r²SCAN predicts that hexagonal Sc$_3$ZnO [No. 176] has a total magnetic moment of 1.01 μB per formula unit.
r²SCAN predicts that CuV6O15 [P1] (remark: the magnetic order is undecided) has a magnetic moment of 0.33 μB/formula unit.
HSE gives monoclinic LiBePO$_4$ [No. 7] a total magnetic moment per formula unit of 0.00 μB.
r²SCAN predicts that perovskite LaLuO$_3$ has a net magnetic moment of 0.00 μB/formula unit.
HSE gives tetragonal Rb$_3$OsS$_4$ [No. 139] (remark: another spin order may be lower) a M$_{tot}$ per f.u. of 1.00 Bohr magnetons.
WC gives tetragonal Pb$_2$ZrRuO$_6$ [No. 123] (remark: another spin order may be lower) a total magnetic moment of 1.69 μB per formula unit.
r2SCAN+U predicts that triclinic NiSnF$_4$ [No. 2] has a magnetic moment of 0.00 μB per formula unit.
r2SCAN+rVV10 gives YNi4PSe4 [P3m1] (remark: the magnetic order is undecided) a total moment μ$_{tot}$ of 1.27 μB per formula unit.
r²SCAN predicts that TiP-type ZrAs has a total magnetic moment of 0.00 μB/formula unit.
r²SCAN gives trigonal Li$_5$Pt$_2$Ge$_4$ [No. 164] a total spin moment of 0.00 μB/formula unit.
r²SCAN predicts that Ni11Ir2B12 [C2/m] has a magnetic moment of 0.00 μB per formula unit.
r2SCAN+rVV10 predicts that hexagonal CdSi$_4$P$_4$Cl$_2$ [No. 186] has a magnetic moment of 0.00 μB/formula unit.
r2SCAN+U gives orthorhombic MnSbO$_4$ [No. 30] a magnetic moment per formula unit of 0.00 μB.
r²SCAN predicts that orthorhombic HoPtAl [No. 62] (remark: 4f moments left out) has a net magnetic moment of 0.00 μB per formula unit.
GGA-PBE predicts that hexagonal MnSb [No. 194] has a total magnetic moment of 3.07 μB/formula unit.
r²SCAN predicts that defect chalcopyrite ZnGa$_2$S$_4$ has a total spin moment of 0.00 μB per formula unit.
SCAN predicts that trigonal MnHfSb$_2$ [No. 164] has a net moment of 4.25 μB/formula unit.
r²SCAN gives triclinic Cd$_3$Sb$_5$O$_{14}$ [No. 1] a M$_{tot}$ per f.u. of 0.00 Bohr magnetons.
GGA-PBE predicts that tetragonal NaMnP [No. 129] (remark: other calculations of this phase find no net moment) has a total magnetic moment of 1.39 μB per formula unit.
r²SCAN predicts that hexagonal MnAl$_3$ [No. 187] has a magnetic moment of 0.4 μB/formula unit.
r²SCAN predicts that tetragonal RuRh$_8$ [No. 139] has a total magnetic moment of 0.00 μB/formula unit.
optB86b-vdW predicts that tetragonal LaSbOTe$_2$ [No. 129] has a net magnetic moment of 0.00 μB per formula unit.
r2SCAN+U+rVV10 gives orthorhombic V$_2$O$_5$ [No. 62] a net magnetic moment of 0.00 μB per formula unit.
B3LYP gives tetragonal Y$_4$In$_3$(BAs$_2$O$_8$)(AsO$_4$)$_6$ [No. 121] a total spin moment per formula unit of 0.00 μB.
r²SCAN gives NaAsP2S6 [P1] a magnetic moment of 0.00 μB per formula unit.
HSE predicts that half-Heusler DyPtSb (remark: other calculations of this phase find no net moment) has a net magnetic moment of 5.00 μB/formula unit.
optB86b-vdW gives perovskite NaOsO$_3$ (remark: in its own antiferromagnetic order) a magnetic moment per formula unit of 0.00 μB.
GGA-PBEsol predicts that tetragonal FrK$_2$CrO$_4$ [No. 121] has a magnetic moment of 1.00 μB/formula unit.
r²SCAN predicts that Nb2O5 [P4/n] has a net moment per formula unit of 0.00 μB.
r²SCAN predicts that Ti4CuN2 [Cmcm] has a magnetic moment of 0.00 μB/formula unit.
HSE predicts that hexagonal FeCo$_4$Pt [No. 191] has a total spin moment of 11.27 μB/formula unit.
r²SCAN gives monoclinic HfIr$_2$B$_2$ [No. 9] a magnetic moment of 0.00 μB/formula unit.